| compound | symmetry | case | theory | result |
|---|---|---|---|---|
| La6RuIn2 | P-62m | Mössbauer hyperfine parameters of 99Ru | r²SCAN | Ru Mössbauer isomer shift with respect to ruthenium metal 0.18 mm/s |
| ScRhCuAu | Pmmm | - | r²SCAN | elastic stiffness C44 97.9 GPa; elastic stiffness C55 88.9 GPa; elastic stiffness C66 60.5 GPa |
| SiO2(001) (I-42d)/Ca4Bi2O(001) (I4/mmm) interface | - | - | r²SCAN+rVV10 | work of separation (WoS) 2.10 J/m²; minimum interfacial distance 2.15 Å; interface dipole 2.56 eV |
| Ni2AuBi | F-43m | - | WC | calculated energy gap 0.00 eV |